First-principles data

With r2SCAN+rVV10 shifted to the HSE06 gap, we obtain for K2Tl2S3 (C2/m) a RI at 589 nm (55° from the c axis) of 2.05, a n (λ = 589 nm, E at 34° to a) of 2.33 and a b-axis refractive index at 589 nm of 2.46.